DFT results

Fe$_3$NiLiO$_6$ in C2 by r²SCAN+U → largest atomic moment 3.97 μB, magnetisation 1.37 T, lead of parallel spins over the best other order -60 meV per magnetic atom